Computed values

TASK run on monoclinic indium tantalate finished: calculated offset of the lowest direct gap above the band gap from the TASK meta-GGA = 0.19 eV
TASK run on LiGaF3 (space group #162) finished: calculated offset of the lowest direct gap above the band gap from the TASK meta-GGA = 0.00 eV